Computed values

## ordered Sc₀.₇₅Al₀.₂₅N (Cmmm)
PBEsol results
lowest zone-center optical phonon frequency (negative if imaginary): 176.0 cm^-1
mean coefficient of linear thermal expansion at T = 300 K: 8.486 10⁻⁶/K
mode-averaged Grüneisen parameter at T = 300 K: 1.908
isobaric heat capacity at 300 K: 37.70 J/(mol K)
entropy at 298.15 K: 29.78 J/(mol K)

## a-Hf-Al-Ta-O (cation ratio Hf:Al:Ta = 70:23:7)
r²SCAN+rVV10 results
remark: a learned potential made the glass
vibrational entropy at 300 K: 2.27 k_B per atom
ZPE: 72.5 meV per atom

## BaCaPt10 (Pmmm)
r2SCAN results
convex hull distance ΔE_hull: 5 meV per atom
crystal binding energy relative to isolated atoms: 5.65 eV atom⁻¹
DOS at the Fermi level: 0.54 per eV per atom
Sommerfeld parameter γ from the bare DOS at E_F: 15.4 mJ/(mol K²)
crystal density: 15.69 g/cm3
formation energy per atom including spin-orbit coupling: -0.545 eV atom⁻¹

## Rh₃Ni (111) (Pm3̄m), film thickness 8.6 Å
PBEsol+DMFT results
electronic specific heat coefficient: 44.12 mJ/(mol K²)

## Ni₁₀GeB₃ (Fm3̄m)
r2SCAN results
convex hull distance ΔE_hull: 21 meV per atom
crystal binding energy relative to isolated atoms: 5.17 eV atom⁻¹
DOS at the Fermi level: 0.32 per eV per atom
Sommerfeld parameter γ from the bare DOS at E_F: 10.6 mJ/(mol K²)
crystal density: 8.34 g/cm3

## LiOH (P4/nmm)
r²SCAN+rVV10 results
constant-volume heat capacity (Cv, 50 K): 4.8 J/(mol K)
constant-volume heat capacity (Cv, 100 K): 14.4 J/(mol K)
constant-volume heat capacity (Cv, 200 K): 35.1 J/(mol K)
constant-volume heat capacity (Cv, 298 K): 47.4 J/(mol K)
constant-volume heat capacity (Cv, 600 K): 60.6 J/(mol K)
constant-volume heat capacity (Cv, 1000 K): 65.4 J/(mol K)
lab value: heat capacity 11.9 cal/(mol K) (298 K)

## CaPdBi (100) (Pnma), film thickness 7.4 Å
PBEsol+DMFT results
electronic specific heat coefficient: 3.846 mJ/(mol K²)

## MgTiZn₂ (Fm3̄m)
r2SCAN results
convex hull distance ΔE_hull: 100 meV per atom
crystal binding energy relative to isolated atoms: 2.45 eV atom⁻¹
DOS at the Fermi level: 0.40 per eV per atom
Sommerfeld parameter γ from the bare DOS at E_F: 3.76 mJ/(mol K²)
crystal density: 5.31 g/cm3

## MgIn₁₂Bi₃ (P4/mmm)
r2SCAN results
crystal binding energy relative to isolated atoms: 2.31 eV atom⁻¹
DOS at the Fermi level: 0.44 per eV per atom
Sommerfeld parameter γ from the bare DOS at E_F: 16.6 mJ/(mol K²)
crystal density: 7.67 g/cm3
formation energy per atom including spin-orbit coupling: 0.026 eV atom⁻¹

## Ag₂Mo₃OSe₆ (P6̄2m)
r2SCAN results
convex hull distance ΔE_hull: 470 meV per atom
crystal binding energy relative to isolated atoms: 3.68 eV atom⁻¹
DOS at the Fermi level: 0.09 per eV per atom
Sommerfeld parameter γ from the bare DOS at E_F: 2.5 mJ/(mol K²)
crystal density: 7.03 g/cm3

## CoNiB (Fmmm)
PBEsol+DMFT results
electronic specific heat coefficient: 8.529 mJ/(mol K²)

## Ag-substituted Au₃Zn (10 of 24 Au sites)
r2SCAN results
volume change relative to the constituent elements: -1.04 %
enthalpy of formation: -0.137 eV/atom
energy relative to competing phases: -0.011 eV/atom